Simulation summary

We ran hybrid DFT (HSE06) on Bi on Zn's site in Bi2ZnZrO6 (R3) and found that its (+/-) transition level above the valence band is 3.18 eV and its (+/-) transition level below the conduction band is 1.08 eV.
We ran hybrid DFT (HSE06) on Cd on Al's site in AgCd2AlO4 (I-42m) and found that its (0/-) acceptor level above the valence band is 0.71 eV and its (0/-) acceptor level below the conduction band is 0.65 eV.
We ran r2SCAN+rVV10 with HSE06 band edges on Ge incorporated on the P sublattice in Ba2In5P5 (Pnma, No. 62) (4c (0.3, 0.25, 0.12)) and found that its (0/-) acceptor level above the valence band is 0.03 eV and its (0/-) acceptor level below the conduction band is 0.83 eV.
We ran r2SCAN with HSE06 band edges on antisite Zn on the Si sublattice in Ag2ZnSiSe4 (I-4, No. 82) (remark: further charges may be stable) and found that its (-/2-) double acceptor level above the valence band is 1.09 eV and its (-/2-) double acceptor level below the conduction band is 0.88 eV.
When Mg on Ga's site in CaLaGa3S7 (P21) (site 2a at 0.51 0.15 0.76) is calculated with hybrid DFT (HSE06), the (+/0) donor level above the valence band is 0.48 eV, the (+/0) donor level below the conduction band is 2.85 eV, the (0/-) acceptor level above the valence band is 0.64 eV and the (0/-) acceptor level below the conduction band is 2.69 eV.
We ran hybrid DFT (HSE06) on a vacancy on the N sublattice in Ba2ZnN2 (I4/mmm, No. 139) (remark: further charges may be stable) and found that its (+/0) donor level above the valence band is 1.26 eV and its (+/0) donor level below the conduction band is 0.01 eV.
When interstitial Ni in amorphous O-Al (40 at.% Al, balance O) (site-averaged) is calculated with hybrid DFT (HSE06) (remark: this method failed its lab check; a learned potential made the glass; often metastable), the (3+/2+) triple donor level above the valence band is -0.06 eV and the (3+/2+) triple donor level below the conduction band is 5.52 eV.
When Se vacancy in Mg3TeSe2 (Cc) (site 4a at 0.39 0.25 0.63) is calculated with DD-RSH-CAM, the (2+/0) transition level above the valence band is 2.24 eV, the (2+/0) transition level below the conduction band is 1.80 eV, the (0/-) acceptor level above the valence band is 3.62 eV and the (0/-) acceptor level below the conduction band is 0.42 eV.
When the complex formed by W incorporated on the Hf sublattice and Zr incorporated on the Hf sublattice in monoclinic HfO2 is calculated with DFT (r2SCAN), the (2+/+) double donor level above the valence band is 2.23 eV, the (+/0) donor level above the valence band is 2.80 eV and the (0/-) acceptor level above the valence band is 4.40 eV.
We ran r2SCAN with HSE06 band edges on Nd incorporated on the Zn sublattice in Zn2SiO4 phase II (remark: 4f levels left out) and found that its (+/0) donor level above the valence band is 4.67 eV and its (+/0) donor level below the conduction band is 0.06 eV.
We ran hybrid DFT (HSE06) on the complex formed by Li incorporated on the Zn sublattice and a vacancy on the O sublattice in zincite (ZnO) and found that its (+/-) transition level above the valence band is 2.22 eV and its (+/-) transition level below the conduction band is 0.31 eV.
We ran hybrid DFT (HSE06) on F on Se's site in MgZnSe2 (P-4m2) and found that its (+/-) transition level above the valence band is 2.54 eV and its (+/-) transition level below the conduction band is 0.40 eV.
When As incorporated on the Se sublattice in NaSmSe2 (R-3m, No. 166) is calculated with hybrid DFT (HSE06) (remark: 4f levels left out), the (0/-) acceptor level above the valence band is 0.94 eV and the (0/-) acceptor level below the conduction band is 1.60 eV.
We ran hybrid DFT (HSE06) on S incorporated on the O sublattice in cerussite (PbCO3) (Pnma, No. 62) (4c (0.1, 0.25, 0.59)) and found that its (+/0) donor level above the valence band is 0.91 eV and its (+/0) donor level below the conduction band is 3.72 eV.
We ran hybrid DFT (HSE06) on an As interstitial in SbAsSe3 (Pnma, No. 62) and found that its (3+/+) transition level above the valence band is 0.80 eV and its (3+/+) transition level below the conduction band is 0.13 eV.
We ran r2SCAN with HSE06 band edges on interstitial Li in SrSeO3 (P21/m) (remark: further charges may be stable) and found that its (+/0) donor level above the valence band is 3.96 eV and its (+/0) donor level below the conduction band is 1.19 eV.
When Al incorporated on the Zn sublattice in HgZnTe2 (P-4m2, No. 115) is calculated with hybrid DFT (HSE06), the (+/0) donor level above the valence band is 0.97 eV and the (+/0) donor level below the conduction band is 0.00 eV.
We ran DD-RSH-CAM on antisite Zn on the P sublattice in Sr2ZnP2 (Cmc21, No. 36) (crystallographic site 4a located at 0, 0.17, 0.72) (remark: further charges may be stable) and found that its (-/2-) double acceptor level above the valence band is 1.59 eV and its (-/2-) double acceptor level below the conduction band is 0.08 eV.
We ran hybrid DFT (HSE06) on O incorporated on the F sublattice in SrZrF6 (Cmme, No. 67) (on the 8m position with fractional coordinates 0, 0.08, 0.15) and found that its (3+/2+) triple donor level above the valence band is 0.46 eV, its (3+/2+) triple donor level below the conduction band is 8.26 eV, its (2+/+) double donor level above the valence band is 1.52 eV, its (2+/+) double donor level below the conduction band is 7.20 eV, its (+/0) donor level above the valence band is 2.10 eV and its (+/0) donor level below the conduction band is 6.62 eV.
When Al incorporated on the Sn sublattice in SrSnTeO6 (P312, No. 149) is calculated with r2SCAN with HSE06 band edges (remark: further charges may be stable), the (0/-) acceptor level above the valence band is 1.86 eV and the (0/-) acceptor level below the conduction band is 2.73 eV.
We ran r2SCAN+rVV10 with HSE06 band edges on Si incorporated on the Sb sublattice in SbOF3 (P-1, No. 2) (Wyckoff position 2i (0.03, 0.03, 0.21)) (remark: further charges may be stable) and found that its (0/-) acceptor level above the valence band is 2.66 eV and its (0/-) acceptor level below the conduction band is 2.24 eV.
We ran r2SCAN with HSE06 band edges on a Ca interstitial in Ca4NiO6 (R-3c, No. 167) (remark: further charges may be stable) and found that its (2+/+) double donor level above the valence band is 1.87 eV and its (2+/+) double donor level below the conduction band is 1.17 eV.
We ran r2SCAN with HSE06 band edges on a vacancy on the O sublattice in Sr3ZnPtO6 (R-3c, No. 167) (remark: further charges may be stable) and found that its (2+/+) double donor level above the valence band is 0.39 eV, its (2+/+) double donor level below the conduction band is 4.01 eV, its (+/0) donor level above the valence band is 1.34 eV and its (+/0) donor level below the conduction band is 3.05 eV.
We ran hybrid DFT (HSE06) on the complex formed by C incorporated on the O sublattice and Hf incorporated on the Ga sublattice in β-Ga2O3 (C2/m, No. 12) (remark: the host may rearrange around C_O–Hf_Ga(+2)) and found that its (2+/+) double donor level above the valence band is 1.95 eV and its (2+/+) double donor level below the conduction band is 2.23 eV.
We ran hybrid DFT (HSE06) on a Lu interstitial in Lu2Ti4O11 (C2/c, No. 15) and found that its (3+/2+) triple donor level above the valence band is 3.80 eV and its (3+/2+) triple donor level below the conduction band is 1.01 eV.
We ran r2SCAN with HSE06 band edges on Mo incorporated on the Nb sublattice in B-Nb2O5 (remark: further charges may be stable) and found that its (+/0) donor level above the valence band is 3.15 eV and its (+/0) donor level below the conduction band is 0.92 eV.
We ran hybrid DFT (HSE06) on Ir incorporated on the Si site in amorphous O-Si-N (36.4 at.% Si and 18.2 at.% N, balance O) (site-averaged) (remark: this method failed its lab check in oxides; a learned potential made the glass; HSE06 spreads holes too much in silica) and found that its (+/0) donor level above the valence band is 0.90 eV, its (+/0) donor level below the conduction band is 4.55 eV, its (0/-) acceptor level above the valence band is 2.62 eV, its (0/-) acceptor level below the conduction band is 2.83 eV, its (-/2-) double acceptor level above the valence band is 4.54 eV and its (-/2-) double acceptor level below the conduction band is 0.91 eV.
When antisite P on the Al sublattice in InAlP2 (I-42d, No. 122) is calculated with r2SCAN with HSE06 band edges, the (2+/+) double donor level above the valence band is 1.23 eV, the (2+/+) double donor level below the conduction band is 1.12 eV, the (+/0) donor level above the valence band is 1.39 eV, the (+/0) donor level below the conduction band is 0.97 eV, the (0/-) acceptor level above the valence band is 2.19 eV and the (0/-) acceptor level below the conduction band is 0.17 eV.
We ran r2SCAN with HSE06 band edges on O vacancy in MgTe2O5 (Pbcn) (site 8d at 0.19 0.21 0.18) (remark: further charges may be stable) and found that its (2+/0) transition level above the valence band is 1.12 eV and its (2+/0) transition level below the conduction band is 2.25 eV.
When Mn incorporated on the Li sublattice in Li8TaNb7O24 (R3, No. 146) (crystallographic site 3a located at 0, 0, 0.5) is calculated with r2SCAN with HSE06 band edges (remark: further charges may be stable), the (2+/+) double donor level above the valence band is 2.97 eV, the (2+/+) double donor level below the conduction band is 2.07 eV, the (+/0) donor level above the valence band is 4.77 eV and the (+/0) donor level below the conduction band is 0.27 eV.
When F incorporated on the S sublattice in perovskite BaZrS3 (4c (0.5, 0.25, 0.56)) is calculated with hybrid DFT (HSE06), the (+/0) donor level above the valence band is 1.81 eV and the (+/0) donor level below the conduction band is 0.00 eV.
We ran hybrid DFT (HSE06) on N incorporated on the O sublattice in RbLaW2O8 (C2/m, No. 12) (Wyckoff position 4i (0.49, 0, 0.65)) (remark: further charges may be stable) and found that its (3+/+) transition level above the valence band is 1.39 eV, its (3+/+) transition level below the conduction band is 3.81 eV, its (+/0) donor level above the valence band is 1.65 eV, its (+/0) donor level below the conduction band is 3.54 eV, its (0/-) acceptor level above the valence band is 2.18 eV and its (0/-) acceptor level below the conduction band is 3.02 eV.